First-principles data

According to r2SCAN+rVV10, RbAu(SeO4)2 [C2/m] has a unit cell volume (Z = 2) of 361.7 Å³ and a volume per atom of 15.07 Å³.
According to PET-OMAD-S+D3(BJ) (machine-learned potential), WSeS [Imm2] has a unit cell volume of 425.5 Å³ and a number of atoms in the cell of 24.